Computed values

When monolayer MoS2 on ZrSiS is calculated with r2SCAN+rVV10, the unrelaxed separation energy per unit area is 0.297 J/m², the height of the monolayer above the substrate surface is 3.29 Å, the work function Φ of the contact is 4.84 eV and the change in vacuum level upon adsorption of the 2D material is 0.117 eV.
When 1L-MoSe2 on a W (111) electrode is calculated with r2SCAN+rVV10, the unrelaxed separation energy per unit area is 1.98 J/m², the height of the monolayer above the substrate surface is 1.96 Å and the work function Φ of the contact is 4.18 eV.
When monolayer Sb2Te3 on Nb2CS2 is calculated with r2SCAN+rVV10, the unrelaxed separation energy per unit area is 0.307 J/m², the height of the monolayer above the substrate surface is 3.33 Å, the work function Φ of the contact is 5.69 eV and the change in vacuum level upon adsorption of the 2D material is -0.700 eV.
When 1L-SnS2 on a TiN (100) electrode is calculated with r2SCAN+rVV10, the unrelaxed separation energy per unit area is 1.13 J/m², the height of the monolayer above the substrate surface is 2.70 Å, the work function Φ of the contact is 2.90 eV and the change in vacuum level upon adsorption of the 2D material is 2.16 eV.
When 1L-ZrSe2 on a CuZn (110) electrode is calculated with r2SCAN+rVV10, the unrelaxed separation energy per unit area is 0.807 J/m², the height of the monolayer above the substrate surface is 2.46 Å, the work function Φ of the contact is 4.85 eV and the change in vacuum level upon adsorption of the 2D material is 0.134 eV.
When 1L-PdS2 on a TaSe2 electrode is calculated with r2SCAN+rVV10, the unrelaxed separation energy per unit area is 0.286 J/m², the height of the monolayer above the substrate surface is 3.17 Å, the work function Φ of the contact is 5.60 eV and the change in vacuum level upon adsorption of the 2D material is -0.159 eV.
When 1L-InSe on a VS2 electrode is calculated with r2SCAN+rVV10, the unrelaxed separation energy per unit area is 0.258 J/m², the height of the monolayer above the substrate surface is 3.32 Å, the work function Φ of the contact is 5.68 eV and the change in vacuum level upon adsorption of the 2D material is -0.258 eV.
We ran r2SCAN+rVV10 on monolayer Bi2Se3 on Co(10-10) (remark: the sheet didn't stay whole) and found that its unrelaxed separation energy per unit area is 2.88 J/m², its height of the monolayer above the substrate surface is 1.99 Å, its work function Φ of the contact is 4.82 eV and its change in vacuum level upon adsorption of the 2D material is 0.141 eV.
When monolayer Sb2Te3 on Pd(110) is calculated with r2SCAN+rVV10 (remark: the sheet didn't stay whole), the unrelaxed separation energy per unit area is 3.81 J/m², the height of the monolayer above the substrate surface is 1.52 Å, the work function Φ of the contact is 4.85 eV and the change in vacuum level upon adsorption of the 2D material is -0.120 eV.
We ran r2SCAN+rVV10 on 1L-WS2 on a TiN (100) electrode and found that its unrelaxed separation energy per unit area is 0.620 J/m², its height of the monolayer above the substrate surface is 2.99 Å, its work function Φ of the contact is 2.89 eV and its change in vacuum level upon adsorption of the 2D material is 1.09 eV.
We ran r2SCAN+rVV10 on 1L-HfS2 on a RuAl (110) electrode (remark: the sheet didn't stay whole) and found that its unrelaxed separation energy per unit area is 1.867 J/m², its height of the monolayer above the substrate surface is 2.102 Å, its work function Φ of the contact is 4.817 eV and its change in vacuum level upon adsorption of the 2D material is 0.236 eV.
When monolayer α-In2Se3 (tetrahedral In down) on PtTe is calculated with r2SCAN+rVV10, the unrelaxed separation energy per unit area is 0.313 J/m², the height of the monolayer above the substrate surface is 3.26 Å, the work function Φ of the contact is 4.77 eV and the change in vacuum level upon adsorption of the 2D material is 1.30 eV.